First-principles data

crystal; space group; case; functional; remark; result
Ti4WIr; P-3m1; -; r2SCAN meta-GGA; -; field gradient's asymmetry (W) 0.00
Ge2Sn3C3; Pm; -0.75% uniaxial deformation along [100]; r2SCAN meta-GGA; -; "longest distance from C to its first shell of neighbours 2.248 Å; mean transverse strain 0.216 %"
ZnCuBa2; Amm2; -; r2SCAN meta-GGA; -; "interband ε2 (3 eV) 5.4; interband ε2 (5 eV) 3.1"
Ga2AgSr2; Amm2; -; r2SCAN meta-GGA; -; states at the Fermi level 0.47 per eV per atom
amorphous 45.7La2O3-45HfO2-9.3Al2O3 (mol%); -; -; r2SCAN+rVV10; a learned potential made the glass; "density 6.828 g/cm³; Young's modulus 101.361 GPa; mean coordination of the cations 6.298; mean bond length 2.321 Å; formation energy -3.697 eV/atom"
TiAlGdO5; Pbam; -; r2SCAN+U; the magnetic order is undecided; largest atomic moment 6.87 μB
NiCuF7; P-1; -; r2SCANh; -; energy of formation -1.58 eV per atom
V3Ru2Pt3; Immm; -; r2SCAN meta-GGA; -; "states at Fermi level with spin-orbit coupling 0.81 per eV per atom; cohesive energy with spin-orbit coupling 5.63 eV/atom"
Mg3LaAs3; P6_3/mmc; -; r2SCAN+rVV10; -; energy of formation -1.06 eV per atom
Zr3Co2In3; P31m; neutral In-on-Co antisite, 24-atom cell; GAM; -; density of states within about 0.4 eV of the Fermi level 0.630 states/eV per atom
L12 Ir3Nb; -; +3% uniaxial deformation along [110]; r2SCAN meta-GGA; -; lowest optical phonon at the zone centre (negative if imaginary) 111.2 cm⁻¹
InAl3N4; Amm2; -1.5% biaxial strain in the (001) plane; r2SCAN meta-GGA; -; "lowest optical phonon at the zone centre (negative if imaginary) 129.3 cm⁻¹; mean lattice thermal conductivity at 300 K 91.47 W/(m K); mean lattice thermal conductivity at 300 K with a single isotope of each element 92.05 W/(m K)"
Ta3V3Sn2; R32; -; r2SCAN+SOC; -; "orbital moments (spins along a, Ta) -0.008 μB; orbital moments (spins along a, V) -0.047 μB; orbital moments (spins along [0.50 1 −0.15], Ta) -0.006 μB; orbital moments (spins along [0.50 1 −0.15], V) -0.046 μB"
Zn10AuPt4; R-3m; -; r2SCAN meta-GGA; -; "states at the Fermi level per eV per atom of its element (Pt 5d) 0.14; states at the Fermi level per eV per atom of its element (Au 5d) 0.046; states at the Fermi level per eV per atom of its element (Zn 3d) 0.007"
CdSbAs; C2; -; r2SCAN+rVV10; -; lattice thermal conductivity in its best direction at 300 K by the Boltzmann equation in r2SCAN 3.25 W/(m K)
GaIn2BiS6; P2_1/m; vanadium substitutional on Ga, defect formation energy minimized over growth conditions; r2SCAN+rVV10 with HSE06 band edges; -; formation energy with Fermi level in mid gap 1.01 eV
Ga3Mn; Pnma; -; r2SCAN meta-GGA; -; "elastic constant (C44) 72.4 GPa; elastic constant (C55) 38.3 GPa; elastic constant (C66) 54.5 GPa"
CuNb8; I4/mmm; -; HSE06 hybrid DFT; -; density of states within about 0.2 eV of the Fermi level 0.854 states/eV per atom
K5OI2Br; Immm; -; r2SCAN+rVV10; -; calculated least direct gap with spin-orbit coupling 1.79 eV
P2TeS8; C2/m; -; r2SCAN+rVV10 shifted to the HSE06 gap; -; "refractive index at 589 nm (along b) 2.46; refractive index at 589 nm (at 30° from a) 3.28; refractive index at 589 nm (at 48° from c) 5.04"
Al5ZnCu6; Immm; -; r2SCAN meta-GGA; -; "permittivity at 633 nm (ε1) -13; permittivity at 633 nm (ε2) 39"
MgS2; Pa-3; at a temperature of 300 K; r2SCAN meta-GGA; -; "cubic forces at classical thermal displacements percent of harmonic 18; four phonon percent of heat carrying phonons scattering 8; tunnelling percent of conductivity 3"
TbI3O9; P2_1/c; -; r2SCAN meta-GGA; -; "mean Bader charge (Tb) 2.32 e; mean Bader charge (I) 2.73 e; mean Bader charge (O) -1.17 e"
Ni5Pt3Ge3Si5; Cm; 6 GPa; HSE06 hybrid DFT; -; calculated band gap 0.00 eV
AuNa4O; Cmcm; -; r2SCAN, from the optical spectrum; -; plasma energy of the free electrons 2.24 eV
C28H34CdN6O10; P-1; -; r2SCAN+rVV10 shifted to the HSE06 gap; -; "refractive index at 589 nm (at 32° from c) 1.58; refractive index at 589 nm (at 9° from a) 1.80; refractive index at 589 nm (at 50° from b) 1.91"
La2TiO5; P21/c; -; GGA-PBEsol; -; bulk modulus 110 GPa
Sc2BaO2; I4/mmm; -; r2SCAN meta-GGA; -; lowest optical phonon at the zone centre (negative if imaginary) 45.09 cm⁻¹
C7H8ClNO6; P-1; -; r2SCAN+rVV10; -; energy of formation -0.32 eV per atom
Si(110) covered by Ag; -; -; r2SCAN meta-GGA; -; interface energy 0.92 J/m²
BeSnP2; I-42d; -; r2SCAN meta-GGA; -; highest polar longitudinal frequency 590 cm-1
SnCdCs2F6; P4/mmm; -; r2SCAN meta-GGA; -; "nearest neighbours (Cd–F) 2.19 Å; nearest neighbours (Sn–F) 2.31 Å; nearest neighbours (Cs–F) 3.18 Å"